Computed values

Crystal	Space group	Functional	Result
In3Al2P2Sb3	R3m, #160	r²SCAN	conventional cell volume (hexagonal axes) 868.6 Å³; number of formula units Z 3
tantalum vanadium carbide (TaV2C2)	P63/mmc, #194	r²SCAN	unit cell volume (Z = 2) 111.6 Å³
magnesium tantalum nitride (Mg2TaN3)	Cmc21, #36	r²SCAN	cell volume V (24 atoms) 316.3 Å³
Mo3N2	R-3c	r²SCAN	conventional cell volume (hexagonal axes) 339.9 Å³; number of formula units Z 6